Calculated properties

NiRhAuSn (space group F-43m) by r2SCAN meta-GGA → states at Fermi level with spin-orbit coupling 0.65 per eV per atom
cubic GaV4Se8 by r2SCAN + SOC → orbital moments (spins along a, V) -0.009 μB
AuGeF6 (space group P-1) by r2SCAN+rVV10 → energy of formation -2.01 eV per atom
ordered Sn0.5Ge0.5Te, Sb substitutional on Te (5-fold site) in a sheet, 1 of 18 replaced by HSE06 hybrid DFT → calculated widest gap near the Fermi level 0.954 eV, calculated gap between filled and empty levels 0.000 eV
Cs2InBiBr6 (space group Fm-3m), +2% biaxial strain parallel to (001), zero out-of-plane strain by WC → calculated band gap 1.07 eV
Y2Ni12As7(10-10) surface (space group P-6), Ni-terminated, with As beneath by r2SCAN meta-GGA → work function 3.97 eV
Ca3CuSi3 (space group C2/m) by r2SCAN meta-GGA (remark: metallic, and in good metals electrons carry most of the heat) → bulk over shear modulus 1.29, longitudinal sound speed 6.23 km/s, transverse sound speed 3.85 km/s, mean sound speed 4.24 km/s, Debye temperature 455 K, minimum lattice thermal conductivity 1.0 W/(m K)
La7SnCl12 (space group R-3) by r2SCAN+rVV10 → electrons per atom (filled shells, Sn 5p) 3.0, band centre from the Fermi level (filled shells, Sn 5p) -1.97 eV, electrons per atom (filled shells, Cl 3p) 5.4, band centre from the Fermi level (filled shells, Cl 3p) -6.06 eV
Mg2CoZn2Ag (space group C2/m) by RPA@r2SCAN → energy of formation -0.08 eV per atom
BaZn2Hf2O7 (space group I4/mmm) by r2SCAN meta-GGA (remark: has imaginary modes) → most imaginary phonon frequency -87 cm-1, highest phonon frequency 809 cm-1, highest longitudinal phonon frequency at gamma 760 cm-1
titanium dioxide (space group P-1) by r2SCAN meta-GGA → net moment 0.00 μB per atom
R-3m YOF(01-12) on P4mm PbTiO3(100) by r2SCAN+rVV10 with HSE06 band edges → valence offset (film less substrate) -1.53 eV, conduction offset (film less substrate) 2.27 eV
ordered Cd0.5Zn0.5S (space group Pna21), Cd vacancy by r2SCAN with HSE06 band edges (remark: further charges may be stable) → emission width at 300 K (electron capture at charge -1) 0.32 eV
TaWMoCr (space group F-43m) by r2SCAN meta-GGA → wavelength (dip in reflectance) 540 nm, reflectance (dip in reflectance) 54 %
LiSmTeSe (space group R3m), SL with (m, n) = (1, 1) by DFT (PBEsol) → density of states within about 0.4 eV of the Fermi level 2.046 states/eV per atom, spin polarisation near the Fermi level 89.41 %, largest spin moment on one atom 5.255 μB
Pr2Be2GeO7 (space group P-421m), at 300 K by r2SCAN meta-GGA → frequency below which heat is carried in 100 nm grains (50%) 74 cm-1, frequency below which heat is carried in 100 nm grains (90%) 211 cm-1